MgCd4O5 in I4/m | r2SCAN + SOC (remark: The undoped crystal's own electrons and holes change the coefficient by 10 μV/K or more up to 10¹⁹ per cm³ at 600 K and up to 10²⁰ at 900 K, and the second set's often at heavier doping and lower temperature too. Those values, of which some even have their sign reversed, hang on the gap, and on giving electrons and holes the same relaxation time. r2SCAN usually makes a gap too narrow. HSE06 gives these bands a gap of 1.33 eV) | undoped Seebeck coefficient with scattering by density of states (600 K) -375 μV/K | undoped Seebeck coefficient with scattering by density of states (900 K) -237 μV/K
Sc2OsPd in P4/mmm, at the lattice parameters of Sc2OsNi | HSEsol | density of states within about 0.2 eV of the Fermi level 0.223 states/eV per atom | shear modulus (Hill average) 89.13 GPa | Young's modulus (Hill average) 232.6 GPa | elastic constant C11 334.8 GPa | elastic constant C12 139.7 GPa | elastic constant C13 128.8 GPa
CuGaGeS4 in I-4 | r2SCAN+rVV10 | density 4.01 g/cm³ | energy above competing phases -6 meV/atom | cohesive energy 3.95 eV/atom [lab value: CuGaGeS4 (tetragonal): density 3.88 g/cm³ (calculated from lattice parameters, X-ray)]
Rh2ZnSi in P4/mmm | r²SCAN | elastic constant (C11) 377 GPa | elastic constant (C12) 119 GPa | elastic constant (C13) 177 GPa | elastic constant (C33) 221 GPa | elastic constant (C44) 93.7 GPa | elastic constant (C66) 75.9 GPa
BaAlH5 in Pna21, electrons as charge carriers | HSE06 + SOC | Seebeck coefficient at 900 K (doping 1e+18 per cm³) -763 μV/K | Seebeck coefficient at 900 K (doping 1e+19 per cm³) -565 μV/K | Seebeck coefficient at 900 K (doping 1e+20 per cm³) -367 μV/K | Seebeck coefficient at 900 K (doping 1e+21 per cm³) -175 μV/K
Hf3MnIr2 in P4/mmm | r²SCAN | states at the Fermi level per eV per atom of its element (Hf 5d) 0.29 | states at the Fermi level per eV per atom of its element (Mn 3d) 0.17 | states at the Fermi level per eV per atom of its element (Ir 5d) 0.45
a-In-Sn-Ga-O (cation ratio In:Sn:Ga = 55:24:21) | r2SCAN with HSE06's shift (remark: a learned potential made the glass) | refractive index at 633 nm 2.066
AlB2-type MgB2, dilute solid solution of iron | r²SCAN (remark: it replaces Mg; with a chemical potential of -0.22 eV for the replaced atom) | heat of solution from its element 0.39 eV
Zr5Ge2Te in I4/mcm | r²SCAN | bulk modulus 128 GPa
MnS2 in P21/m | r2SCAN+rVV10 shifted to the HSE06 gap | refractive index at 589 nm (along b) 3.48 | refractive index at 589 nm (perpendicular to the ab plane) 3.50 | refractive index at 589 nm (along a) 4.58 [lab value: MnS2 (hauerite, Pa-3): refractive index 2.69 (single crystal, at 671 nm, lithium light)]
V6PtCd in Pm-3, at the lattice parameters of V6PtIn | HSE06 | density of states within about 0.2 eV of the Fermi level 0.830 states/eV per atom
K3BrI2 in Imm2 | GGA-PBEsol (remark: without LO-TO splitting) | top optical phonon 120 cm⁻¹